DFT results

Crystal	Space group	Method	Result
KZr30Ge6Si2N10Te4	P2/m, no. 10	r²SCAN	mean surface energy of the equilibrium shape 0.32 J/m²; share of the equilibrium shape on its main form of face 88 %; flatness of the equilibrium shape 12.90; elongation of the equilibrium shape 1.04; sphericity of the equilibrium shape 0.38
Y3BiTe2	P-3m1, no. 164	r2SCAN+rVV10	mean surface energy of the equilibrium shape 0.58 J/m²; share of the equilibrium shape on its main form of face 100 %; flatness of the equilibrium shape 1.007; elongation of the equilibrium shape 1; sphericity of the equilibrium shape 0.81; formation energy of a 5 nm particle -1.264 eV per atom
CuZn7	P-6m2, no. 187	r2SCAN+rVV10	mean surface energy of the equilibrium shape 1.184 J/m²; share of the equilibrium shape on its main form of face 32 %; flatness of the equilibrium shape 1; elongation of the equilibrium shape 1.05; sphericity of the equilibrium shape 0.94; formation energy of a 5 nm particle 0.077 eV per atom